First-principles data

When trigonal Cd5NiO6 (space group No. 157) is calculated with r²SCAN, the unit cell volume is 186.0 Å³ and the number of atoms in the cell is 12.
We ran r²SCAN on In3AlPSb3 (space group P3m1) and found that its unit cell volume (8 atoms) is 250.1 Å³.
When K3SmU2S6 (space group C2/m) is calculated with r2SCAN+rVV10, the unit cell volume (Z = 2) is 644.4 Å³ and the volume per atom is 26.85 Å³.
We ran r²SCAN on tetragonal Fe2CoBeSi2 (space group No. 139) and found that its unit cell volume is 231.8 Å³ and its number of formula units Z is 4.
When AlGa2Nb3N8 (space group Pm) is calculated with rev-vdW-DF2, the unit cell volume (Z = 1) is 195.1 Å³ and the volume per atom is 13.94 Å³.
When trigonal WHfTiO6 (space group No. 149) is calculated with LDA, the unit cell volume is 97.06 Å³ and the number of formula units Z is 1.
We ran SevenNet-0 (machine-learned potential) on rhombohedral Zn2SnGeO6 (space group No. 146) and found that its unit cell volume (hexagonal axes) is 333.8 Å³ and its number of formula units Z is 3.
When TaNbNi2Al4 (space group Cm) is calculated with r²SCAN, the unit cell volume (16 atoms) is 232.7 Å³ and the volume per atom is 14.54 Å³.
We ran PET-OMAD-S (machine-learned potential) on MgZn3O4 (space group Pm-3m) and found that its unit cell volume (8 atoms) is 77.05 Å³ and its volume per atom is 9.631 Å³.
We ran MACE-MPA-0+D3(BJ) (machine-learned potential) on tetragonal Li2PdH4 (space group No. 139) and found that its unit cell volume (Z = 2) is 125.4 Å³.
When monoclinic Sc2O3 (space group No. 12) is calculated with GGA-PBEsol, the unit cell volume (Z = 4) is 237.1 Å³ and the volume per atom is 11.86 Å³.
We ran r2SCAN+rVV10 on tetragonal LaCoPb6 (space group No. 123) and found that its unit cell volume (8 atoms) is 231.5 Å³.
When W3Se2Te4 (space group P-6m2) is calculated with LDA, the unit cell volume is 209.3 Å³, the number of atoms in the cell is 9 and the volume per atom is 23.25 Å³.
We ran GGA-PBEsol on Ti6Cd2C (space group Fm-3m) and found that its unit cell volume is 570.5 Å³, its number of formula units Z is 4 and its volume per atom is 15.85 Å³.
When orthorhombic LiMgN (space group No. 62) is calculated with r²SCAN, the unit cell volume is 123.7 Å³ and the number of formula units Z is 4.
We ran PET-OMat-S (machine-learned potential) on orthorhombic YSc2N3 (space group No. 47) and found that its unit cell volume (Z = 2) is 151.8 Å³.
When orthorhombic HfPt4Al (space group No. 38) is calculated with r²SCAN, the unit cell volume is 187.9 Å³, the number of atoms in the cell is 12 and the volume per atom is 15.66 Å³.
When monoclinic Mg3VN2Se2 (space group No. 14) is calculated with r2SCAN+rVV10, the unit cell volume is 1025 Å³ and the number of atoms in the cell is 64.
We ran HSEsol on monoclinic CdGa2S4 (space group No. 5) and found that its unit cell volume is 622.7 Å³ and its number of atoms in the cell is 28.
When monoclinic Ca2HfSnO6 (space group No. 14) is calculated with r²SCAN, the unit cell volume is 250.6 Å³ and the number of atoms in the cell is 20.
When LaCuSi (space group P63/mmc) is calculated with LDA, the unit cell volume (Z = 2) is 121.6 Å³.
We ran GGA-PBEsol on monoclinic Sr3WS6 (space group No. 12) and found that its unit cell volume is 495.9 Å³ and its number of atoms in the cell is 20.
We ran SevenNet-l3i5 (machine-learned potential) on tetragonal Ga4AlSbAs4 (space group No. 119) and found that its unit cell volume is 497.7 Å³ and its number of formula units Z is 2.
We ran GGA-PBEsol on monoclinic Pt2CoNiSi4 (space group No. 6) and found that its unit cell volume (Z = 1) is 105.9 Å³.